1. a-(HfO₂)₀.₅₄₃(ZrO₂)₀.₃₀₉(Lu₂O₃)₀.₀₆₄(TiO₂)₀.₀₈₅: r2SCAN+rVV10 (remark: a learned potential made the glass) Cahill-Pohl minimum thermal conductivity at 300 K 0.96 W/(m K), Cahill-Pohl minimum thermal conductivity at high temperature 1.1 W/(m K), longitudinal speed of sound 5.07 km/s, transverse speed of sound 2.64 km/s
2. a-(Al₂O₃)₀.₆₇(Y₂O₃)₀.₃₃: r2SCAN+rVV10 (remark: a learned potential made the glass) Cahill-Pohl minimum thermal conductivity at 300 K 1.2 W/(m K), Cahill-Pohl minimum thermal conductivity at high temperature 1.4 W/(m K), longitudinal speed of sound 6.54 km/s, transverse speed of sound 3.54 km/s
3. amorphous 31.2In₂O₃·31.2Ga₂O₃·37.5ZnO: r2SCAN+rVV10 (remark: a learned potential made the glass) Cahill-Pohl minimum thermal conductivity at 300 K 0.93 W/(m K), Cahill-Pohl minimum thermal conductivity at high temperature 1.0 W/(m K), longitudinal speed of sound 4.97 km/s, transverse speed of sound 2.57 km/s
4. a-(BaO)₀.₄(HfO₂)₀.₃(ZrO₂)₀.₃: r2SCAN+rVV10 (remark: a learned potential made the glass) Cahill-Pohl minimum thermal conductivity at 300 K 0.69 W/(m K), Cahill-Pohl minimum thermal conductivity at high temperature 0.74 W/(m K), longitudinal speed of sound 4.23 km/s, transverse speed of sound 2.18 km/s
5. a-Si₀.₉₂Ca₀.₀₈O₀.₃₃₄N₁.₀₅₇: r2SCAN+rVV10 (remark: a learned potential made the glass) Cahill-Pohl minimum thermal conductivity at 300 K 1.5 W/(m K), Cahill-Pohl minimum thermal conductivity at high temperature 2.1 W/(m K), longitudinal speed of sound 8.91 km/s, transverse speed of sound 5.17 km/s
6. amorphous Hf64Si20Zr16 oxynitride with 12% N: r2SCAN+rVV10 (remark: a learned potential made the glass) Cahill-Pohl minimum thermal conductivity at 300 K 0.93 W/(m K), Cahill-Pohl minimum thermal conductivity at high temperature 1.0 W/(m K), longitudinal speed of sound 4.84 km/s, transverse speed of sound 2.57 km/s
7. a-Ge₃₁As₃₈Se₃₁ (at.%): r2SCAN+rVV10 (remark: a learned potential made the glass; its conductivities tend to be high) Cahill-Pohl minimum thermal conductivity at 300 K 0.38 W/(m K), Cahill-Pohl minimum thermal conductivity at high temperature 0.39 W/(m K), longitudinal speed of sound 2.93 km/s, transverse speed of sound 1.62 km/s
8. a-As₂₅Te₅₇Se₁₈ (at.%): r2SCAN+rVV10 (remark: a learned potential made the glass; its conductivities tend to be high) Cahill-Pohl minimum thermal conductivity at 300 K 0.23 W/(m K), Cahill-Pohl minimum thermal conductivity at high temperature 0.23 W/(m K), longitudinal speed of sound 2.12 km/s, transverse speed of sound 1.11 km/s
9. a-Si₀.₈₉Al₀.₁₁O₁.₀₇₆N₀.₅₇₉: r2SCAN+rVV10 (remark: a learned potential made the glass) Cahill-Pohl minimum thermal conductivity at 300 K 1.3 W/(m K), Cahill-Pohl minimum thermal conductivity at high temperature 1.7 W/(m K), longitudinal speed of sound 7.74 km/s, transverse speed of sound 4.49 km/s
10. a-Ge₂₅Si₆Te₄₁Se₂₈ (at.%): r2SCAN+rVV10 (remark: a learned potential made the glass; its conductivities tend to be high) Cahill-Pohl minimum thermal conductivity at 300 K 0.26 W/(m K), Cahill-Pohl minimum thermal conductivity at high temperature 0.26 W/(m K), longitudinal speed of sound 2.28 km/s, transverse speed of sound 1.28 km/s
11. amorphous Ta36Al35Hf29 oxide: r2SCAN+rVV10 (remark: a learned potential made the glass) Cahill-Pohl minimum thermal conductivity at 300 K 0.93 W/(m K), Cahill-Pohl minimum thermal conductivity at high temperature 1.0 W/(m K), longitudinal speed of sound 4.85 km/s, transverse speed of sound 2.59 km/s
12. a-Ge₅₀Te₃₃Se₁₇ (at.%): r2SCAN+rVV10 (remark: a learned potential made the glass; its conductivities tend to be high) Cahill-Pohl minimum thermal conductivity at 300 K 0.33 W/(m K), Cahill-Pohl minimum thermal conductivity at high temperature 0.34 W/(m K), longitudinal speed of sound 2.72 km/s, transverse speed of sound 1.51 km/s